According to r2SCAN+DMFT at 600 K with a fixed double counting, FePdAs in P21/m (double counting: fixed, bands: r2scan, kelvin: 600) has a magnetic-ion contribution to the states at the poorer edge of the DMFT gap (0 if there is no gap or a wide band sets it) of 0.00 %.
According to r²SCAN, Zn2AlCr3Se8 in R-3m has a mean phonon frequency ⟨ω⟩ for Zn atoms of 143 cm^-1, a mean phonon frequency ⟨ω⟩ for Al atoms of 263 cm^-1, a mean phonon frequency ⟨ω⟩ for Cr atoms of 229 cm^-1 and a mean phonon frequency ⟨ω⟩ for Se atoms of 163 cm^-1.
At the r²SCAN level, Na6PtAs2 in R-3m shows an electron effective mass of 0.52 m_0.
At the r²SCAN level, La2MgCoAl in P4/mmm (remark: metallic, and in good metals electrons carry most of the heat) shows a Pugh's ratio B/G of 2.23, a longitudinal sound velocity of 4.10 km/s, a transverse sound velocity of 2.17 km/s, an average sound velocity of 2.43 km/s, a Debye characteristic temperature of 242 K and a κ_min of 0.53 W/m-K.
At the r2SCAN+rVV10 level, HfO2(111) (baddeleyite structure) covered by Fe(110) shows an interface distance d_int of 1.38 Å.
According to HSE06, NbGa in Cmcm (remark: without LO-TO splitting) has a highest phonon wavenumber at q = 0 (without LO–TO splitting) of 304 cm^-1.
According to HSE06, KBr2F in P4/mmm has a calculated band gap E_g of 2.47 eV.
At the r2SCAN with spin–orbit coupling level, electrons in AgAsF6 in R-3 shows a Seebeck coefficient S at T = 600 K and doping concentration 1e+18 cm⁻³ of -524 uV/K, a Seebeck coefficient S at T = 600 K and doping concentration 1e+19 cm⁻³ of -328 uV/K and a Seebeck coefficient S at T = 600 K and doping concentration 1e+20 cm⁻³ of -147 uV/K.
At the HSE06 level, Ag16Cd7CrSi8O32 in C2 shows a calculated band gap E_g of 1.20 eV.
According to MACE-MPA-0 (machine-learned potential), Hf3Sc2In3 in Immm has an incompressibility of 91 GPa.
At the r²SCAN level, Sc4MnGa3 in R-3m shows a net magnetization of 0.36 μB per atom.
At the r²SCAN level, a PdIn/InAlP2(110) Schottky contact shows an interfacial energy γ of 0.76 J m-2.
At the r2SCAN+rVV10 level, Rb3Na3CdI8 in R-3m shows a volume per atom of 41.3 Å3/atom.
According to vdW-DF-cx, ScSb3Se2Te4 in R3m has a m_h* (harmonic average over directions) of 0.198 m_0.
According to HSE06, Ni2InP in Pmmn has a calculated band gap E_g of 0.00 eV.
At the r2SCAN+SOC level, TiNi6Ga in P4/mmm (+5.4% shear strain between [100] and [001]) shows an average DOS within approximately ±0.2 eV of the Fermi level of 0.752 states/eV per atom.
According to r2SCAN with spin–orbit coupling, TlMnCrCl6 in P312 has a spin contribution to the magnetization of 0.38 T.
According to r²SCAN, CrCo2Pt9 in P4/mmm has a net magnetization of 0.00 μB per atom.
At the HSE06 level, Y4Se3S in Pm-3m shows a calculated band gap E_g of 0.00 eV.
At the r2SCAN with spin–orbit coupling level, Sr2CaP4 in Fdd2 (remark: The undoped crystal's own electrons and holes change the coefficient by 10 μV/K or more up to 10¹⁸ per cm³ at 900 K, and the second set's often at heavier doping and lower temperature too. Those values hang on the gap, and on giving electrons and holes the same relaxation time. r2SCAN usually makes a gap too narrow. HSE06 gives these bands a gap of 1.50 eV) shows an intrinsic S at 600 K of -498 uV/K and an intrinsic S at 900 K of -353 uV/K.
According to HSE06, Ca6Si2O in Fm-3m has a lowest zone-center optical phonon frequency (negative if imaginary) of -67.16 cm^-1.
According to rVV10, BrI in Cmcm has a highest zone-center phonon frequency of the computed cell of 166.7 cm^-1.
At the r²SCAN level, cubic Zr3N4 shows an ionisation energy of a hydrogen-like donor of 3.2 meV, an a_B* of a hydrogen-like donor of 51.1 Å and a static relative permittivity ε_r screening a point charge of 44.0.
At the PBEsol level, Ba5P4 in Cmce (remark: doubtful) shows an average high-frequency dielectric constant of 10.25 and a long-wavelength index of refraction (isotropic average) of 3.202.
According to r2SCAN+rVV10, Tl2Mg3Cl8 in C2/m has a distance to the convex hull of 40 meV/atom, an E_coh per atom of 3.49 eV atom⁻¹, a ρ of 3.65 g cm⁻³ and a formation energy with SOC of -1.870 eV atom⁻¹.
According to r²SCAN, Pd9Ga2Sb in P4/mmm has a PDOS(E_F) of palladium 4d orbitals per eV per atom of Pd of 0.71, a PDOS(E_F) of gallium 4s orbitals per eV per atom of Ga of 0.18, a PDOS(E_F) of gallium 4p orbitals per eV per atom of Ga of 0.17, a PDOS(E_F) of antimony 5s orbitals per eV per atom of Sb of 0.033 and a PDOS(E_F) of antimony 5p orbitals per eV per atom of Sb of 0.23.
According to r2SCAN+U+rVV10, C7H10CoN2O11 in P-1 has a net magnetization of 0.10 μB per atom.
At the HSE06 level, Na2CrNpSe4 in P2/m shows a calculated smallest valence-to-conduction band separation at the same k-point of 0.63 eV.
At the r2SCAN+rVV10 level, 80.2ZnO-15Ga2O3-4.8In2O3 glass (mol%) (remark: a learned potential made the glass) shows a harmonic specific heat at 100 K of 0.224 J/(g K), a harmonic specific heat at 150 K of 0.318 J/(g K), a harmonic specific heat at 200 K of 0.389 J/(g K), a harmonic specific heat at 250 K of 0.441 J/(g K), a harmonic specific heat at 300 K of 0.478 J/(g K) and a harmonic specific heat at 400 K of 0.525 J/(g K).
At the r2SCAN+rVV10 with HSE06 band edges level, a chlorine atom occupying a sulfur lattice site in InS in R3m (site 3a at 0 0 0.29) (remark: further charges may be stable) shows a charge-state transition level (-/+) referenced to the VBM of 1.53 eV and a charge-state transition level (-/+) under the CBM of 0.13 eV.
At the r2SCAN+U+rVV10 level, Cs2CoBr2F2 in C2/m shows a net magnetization of 0.43 μB per atom.
According to r²SCAN, Mo4AuGeC2 in P-6m2 (-0.8% uniaxial strain along [11-20]) has a lattice parameter c of 12.91 Å, a ρ of 10.35 g cm⁻³, a mean NN distance of 2.271 Å, a shortest Au–neighbor distance in the first coordination shell of 2.905 Å, a distance from Au to its farthest first-shell neighbor of 3.126 Å and a mean strain normal to the load axis of 0.260 %.